Computed values

Q: What does r²SCAN+rVV10 give for Sc4SbTe3 (Cmmm, #65)?
A: The average Bader charge of Sc is 1.53 e, the average Bader charge of Sb is -1.79 e and the average Bader charge of Te is -1.45 e.

Q: What does r²SCAN on a learned potential's paths give for Mg migration by the interstitial mechanism in Sr2MgS3 (Pnma) (charge: 2, path: the easiest that leads in all three directions)?
A: The 3D migration barrier is 1.22 eV.